Calculated properties

At the r2SCAN+rVV10 level, the (10-10) Ge3TeSe2 surface (space group P3m1) (top layer a half layer of GeSe, then GeSe, from the bulk band edges) shows a CBM depth below vacuum of 4.19 eV.

According to HSE06 hybrid DFT, the (110) surface of In2Ge2O7 (space group Fd-3m) (ending in half a plane of O over half a plane of InGe, half a plane of O and InGeO3, from the bulk band edges) has a CBM depth below vacuum of 4.78 eV.

At the r2SCAN meta-GGA level, the (101) RbNaO surface (space group P4/nmm) (top layer Rb, then Na, from the bulk band edges) shows a CBM depth below vacuum of -0.89 eV.

At the DFT-LDA level, the (001) BeP2 surface (space group P4_12_12) (8.5 Å film) shows a CBM depth below vacuum of 4.48 eV.

At the r2SCAN meta-GGA level, the (20-1) surface of Cu10Hg3Zn2Sn5S20 (space group C2) (ending in CuS (out of CuS2) over Sn, CuS2 and Hg, from the bulk band edges) shows a CBM depth below vacuum of 5.25 eV.

According to r2SCAN+rVV10, the (001) Zn4(P2S6)3 surface (space group C2/m) (top layer 3 S, then 2 S, from the bulk band edges) has a CBM depth below vacuum of 4.31 eV.

At the r2SCAN meta-GGA level, the (0001) Mg3Nb6O11 surface (space group P-3m1) (top layer Mg, then 3 O, from the bulk band edges) shows a CBM depth below vacuum of 2.97 eV.

According to HSE12s, a (001) thin film of Mg2ZnO3 (about 13 Å thick ({100} on the underlying cubic axes)) has a CBM depth below vacuum of 2.48 eV.

At the HSE06 hybrid DFT level, the (11-20) SrTiO3 surface (space group R-3c) (top layer 2 O, then O, from the bulk band edges) shows a CBM depth below vacuum of 3.75 eV. Experiment gives SrTiO3 (Pm-3m) a surface electron affinity of 3.9 eV.

At the rVV10 level, a sheet of InCrS3 (space group Cmc21) (2 layers) shows a CBM depth below vacuum of 5.03 eV.

According to r2SCAN+rVV10, the (0001) CsSmS2 surface (space group R-3m) (top layer a half layer of Cs, then S, from the bulk band edges) (remark: 4f levels left out) has a CBM depth below vacuum of -0.28 eV.

At the r2SCAN+rVV10 level, the (110) ordered CdTe0.75S0.25 surface (space group Pmn2_1) (top layer Te, then Cd and Te, from the bulk band edges) shows a CBM depth below vacuum of 4.44 eV.

At the r2SCAN meta-GGA level, the (100) Cu3Sn(PO4)4 surface (space group Pm) (top layer 3 O, then Cu, from the bulk band edges) shows a CBM depth below vacuum of 7.66 eV.

According to HSE06 hybrid DFT, the (100) surface of IrGa3 (space group P42/mnm) (ending in 2 Ga over Ir, from the bulk band edges) has a CBM depth below vacuum of 4.05 eV.

According to r2SCAN+rVV10, the (110) surface of K2PdCl4 (space group P4/mmm) (ending in half a plane of K over Cl, from the bulk band edges) has a CBM depth below vacuum of 3.19 eV.

At the EV93 level, the (010) ordered Hg0.25Zn0.75S0.25Se0.75 surface (space group Cm) (10.0 Å film) shows a CBM depth below vacuum of 3.62 eV.

According to HSE06 hybrid DFT, the (001) surface plane of Cu3V2O9(O2) (space group C2/m) (top layer a half layer of O, then O, 3 Cu, O, O, 2 O, V and O, from the bulk band edges) has a CBM depth below vacuum of 5.95 eV.

At the r2SCAN+U+rVV10 level, the (100) VF4 surface (space group P2_1/c) (top layer F, then F and V, from the bulk band edges) shows a CBM depth below vacuum of 6.88 eV.

According to HSE06 hybrid DFT, the (10-10) CaBPO5 surface (space group P3_121) (top layer O (out of CaO), then O, P, Ca (out of CaO) and O, from the bulk band edges) has a CBM depth below vacuum of 0.75 eV.

According to HSE06 hybrid DFT, the (100) Ca6GeO8 surface (space group Fm-3m) (top layer Ca2GeO4, then O, from the bulk band edges) has a CBM depth below vacuum of 1.34 eV.

According to GAM, the (010) surface of SrYAuSe3 (space group P21/m) (8.2 Å film) has a CBM depth below vacuum of 3.53 eV.

At the vdW-DF2 level, the (010) CuVO3 surface (space group Cm) (7.8 Å film) shows a CBM depth below vacuum of 5.33 eV.

At the HSE06 hybrid DFT level, the (11-20) La3CuSnS7 surface (space group P6_3) (top layer La, then La and 2 S, from the bulk band edges) shows a CBM depth below vacuum of 1.49 eV.

At the r2SCAN+U level, the (001) wolframite-type MnMoO4 surface (top layer O, then O, from the bulk band edges) shows a CBM depth below vacuum of 5.21 eV.